SrSiO₃ (Pna2₁)
functional: r²SCAN
vibrational entropy at 50 K: 8.5 J/(mol K)
vibrational entropy at 100 K: 28.0 J/(mol K)
vibrational entropy at 200 K: 66.0 J/(mol K)
vibrational entropy at 298 K: 97.0 J/(mol K)
vibrational entropy at 600 K: 167.0 J/(mol K)
vibrational entropy at 1000 K: 225.5 J/(mol K)
experimental value: SrSiO3 (C2/c): standard entropy 96.6 J/(mol K) (298 K)